r²SCAN gives Ba5 Gd8 O21 Zn4 in I4/m a constant-volume heat capacity (Cv, 50 K) of 186 J/(mol K), a constant-volume heat capacity (Cv, 100 K) of 426 J/(mol K), a constant-volume heat capacity (Cv, 200 K) of 699 J/(mol K), a constant-volume heat capacity (Cv, 298 K) of 813 J/(mol K), a constant-volume heat capacity (Cv, 600 K) of 908 J/(mol K) and a constant-volume heat capacity (Cv, 1000 K) of 935 J/(mol K).